Within r²SCAN, chalcopyrite NaPN₂ is found to have a heat capacity at constant volume (50 K) of 6.0 J/(mol K), a heat capacity at constant volume (100 K) of 21.6 J/(mol K), a heat capacity at constant volume (200 K) of 46.8 J/(mol K), a heat capacity at constant volume (298 K) of 62.8 J/(mol K), a heat capacity at constant volume (600 K) of 85.6 J/(mol K) and a heat capacity at constant volume (1000 K) of 94.0 J/(mol K).